Simulation summary

formula	space group	system	functional	remark	result	observed
9R-BaMnO3	-	temperature: 300, mass of: Ba, mass: 55.0	Boltzmann equation in r²SCAN+U, with Ba's mass set to 55	-	mean width of the phonons, as a share of their frequency, at 300 K by the Boltzmann equation in r2SCAN+U, with one element's mass changed 1.31 %; share of the lattice thermal conductivity that is tunnelling between modes at 300 K by the Boltzmann equation in r2SCAN+U, with one element's mass changed 4.66 %; share of the heat-carrying phonons' scattering that is by four-phonon collisions at 300 K by the Boltzmann equation in r2SCAN+U, with one element's mass changed 6.3 %; free path beyond which half of the heat is carried at 300 K by the Boltzmann equation in r2SCAN+U, with one element's mass changed 30.7 nm	-
calcium europium fluoride (CaEu4F10)	Immm	-	r²SCAN	-	field gradient Vzz (Ca) -0.61 ×10²¹ V/m²; field gradient's asymmetry (Ca) 0.23; quadrupole coupling size (Ca) 0.602 MHz; highest NQR line (Ca) 0.128 MHz	-
iron germanide (Fe9Ge)	C2/m	-	r²SCAN	-	mean Bader basin volume (Fe) 11.5 Å³; mean Bader basin volume (Ge) 14.6 Å³	-
Ca-Pt-Bi compound CaPt5Bi6	R32	-	r²SCAN	doubtful: the cell and its end members may not have kept one structure	energy of mixing from CaBi and PtBi in the P63/mmc structure 16.06 meV/atom	-
Cu3ZnF8	P1	-	r²SCAN	-	elastic constant (C45) -3.6 GPa; elastic constant (C46) -2.9 GPa; elastic constant (C56) 1.4 GPa	-
SiC	P3m1	As_Si center, site 1b at 1/3 2/3 0.6	r²SCAN with HSE06 band edges	-	transition level below conduction band (+1/0) 0.05 eV	SiC (4H, P63mc): defect level below the conduction band 0.127 eV (for As, donor, cubic site)
MoRu4Ge3	I4/mmm	-	PET-OMat-S (machine-learned potential)	-	bulk modulus 211 GPa	-
orthorhombic Sr2Ge	Pnma	-	r²SCAN	-	density 4.08 g/cm³; energy above competing phases -59 meV/atom; cohesive energy 3.14 eV/atom	-
Ti-Mn-Fe compound Ti2Mn3Fe	R-3m	-	r²SCAN	-	colour CIELAB (L*) 83; colour CIELAB (a*) -2; colour CIELAB (b*) 6; colour CIELAB (C*) 7	-
Rb3YTh2Te6	C2/m	-	r²SCAN+rVV10	-	field gradient Vzz (Y) -0.76 ×10²¹ V/m²; field gradient's asymmetry (Y) 0.03; field gradient Vzz (Th) -0.58 ×10²¹ V/m²; field gradient's asymmetry (Th) 0.32; quadrupole coupling size (Th) 43.3 MHz; highest NQR line (Th) 12.7 MHz	-
Ni-Cu-Ag compound NiCu3Ag2	P-3m1	-	GGA-PBEsol	-	lowest optical phonon at the zone centre (negative if imaginary) 50.36 cm⁻¹	-
Fe-Pd-Pt compound FePdPt2	P4/mmm	+1.5% uniaxial strain along [110]	N12	doubtful	spin polarisation near the Fermi level -49.49 %	-
Sr-Zn-Ga compound Sr2Zn5Ga3	P-4m2	-	r²SCAN	-	unscreened plasma energy of free electrons 5.48 eV; least unscreened plasma energy over polarisations 4.76 eV; lowest plasmon 11.95 eV; plasmonic quality −ε1/ε2 at 633 nm 0.21; sunlight absorbed by an opaque piece 34 %; daylight through a 10 nm film 24 %	-
Sc2C3	I-43d	(110) surface	r²SCAN	-	work function 3.77 eV	-
sodium manganese oxide (Na10Mn2O9)	P-1	-	r²SCAN+U	-	nearest neighbours (Mn–O) 1.77 Å; nearest neighbours (Na–O) 2.17 Å	-
Mo2SSe2Te	-	isolated sheet	r²SCAN	doubtful	electron affinity 4.17 eV	-
ilmenite FeTiO3	R-3	-	HSEsol	-	magnetic moment 0.80 μB per atom	-
TaIrSi	F-43m	at 300 K	r²SCAN	-	cubic forces at classical thermal displacements percent of harmonic 11; four phonon percent of heat carrying phonons scattering 3; tunnelling percent of conductivity 0.00	-
LiB2N2	Cm	-	r²SCAN+rVV10	-	formation energy -1.10 eV per atom	-
scandium gold silicide (Sc3Au4Si2)	C2/m	-	r²SCAN	-	interband ε2 (3 eV) 13; interband ε2 (5 eV) 9.8	-
V-Cu compound V2Cu	P21/m	-	r²SCAN	-	bulk modulus 161 GPa	-
La2GaN3	C2/c	La on Ga's site	r²SCAN with HSE06 band edges	-	zero phonon line (electron capture at charge +1) 1.85 eV; relaxation energy (electron capture at charge +1) 0.48 eV; mean phonon energy (electron capture at charge +1) 48 meV; lower bound on the Huang Rhys factor (electron capture at charge +1) 10.0; classical barrier to nonradiative capture (electron capture at charge +1) 0.98 eV; emission peak if radiative (electron capture at charge +1) 1.37 eV	-
Sc-Ag-Au compound Sc5AgAu4	P4/mmm	-	r²SCAN	-	states at the Fermi level per eV per atom of its element (Sc 3d) 0.78; states at the Fermi level per eV per atom of its element (Ag 4d) 0.061; states at the Fermi level per eV per atom of its element (Au 5d) 0.088	-
AuCrSe4	P2/m	-	r²SCAN	-	mean phonon frequency (Au) 111 cm-1; mean phonon frequency (Cr) 221 cm-1; mean phonon frequency (Se) 154 cm-1	-
strontium rhodium palladium arsenide (Sr2RhPd3As4)	P-4m2	-	r²SCAN	-	absorption of a small sphere in water (400 to 700 nm) 30 μm²/μm³; absorption of a small sphere in water (700 to 1350 nm) 6.0 μm²/μm³	-
GaMoO4F	P4/nmm	-	SevenNet-0 (machine-learned potential)	-	lowest optical phonon at the zone centre (negative if imaginary) -58.33 cm⁻¹	-
rubidium mercury plutonium sulfide (RbHgPuS3)	Cmcm	-	r²SCAN+rVV10	-	mean Bader basin volume (Rb) 27.9 Å³; mean Bader basin volume (Hg) 22.7 Å³; mean Bader basin volume (Pu) 20.3 Å³; mean Bader basin volume (S) 31.1 Å³	-
silver rhodium fluoride (AgRhF5)	C2/c	-	r²SCAN	-	magnetic moment 0.14 μB per atom	-
Cs2HgIn2Br6	P-1	-	r²SCAN+rVV10	-	electrons per atom (filled shells, In 5p) 1.5; electrons per atom (filled shells, Br 4p) 5.5; band centre from the valence band top (filled shells, Br 4p) -1.73 eV	-
barium calcium titanium oxide (BaCa2Ti2O7)	I4/mmm	-	r²SCAN	-	quadrupole coupling size (Ca) 3.80 MHz; highest NQR line (Ca) 0.814 MHz; field gradient Vzz (Ti) -0.38 ×10²¹ V/m²; field gradient's asymmetry (Ti) 0.00; quadrupole coupling size (Ti) 2.25 MHz; highest NQR line (Ti) 0.482 MHz	-
La8P3S5	R-3m	-	r²SCAN+rVV10	-	width of hyperbolic range 0.00 eV; mean interband ε2 from 800 to 2500 nm 1.2	-
Ti5BAs3	P63/mcm	-	r²SCAN	-	density 6.15 g/cm³; energy above competing phases 38 meV/atom; cohesive energy 5.25 eV/atom; states at Fermi level 0.38 per eV per atom	-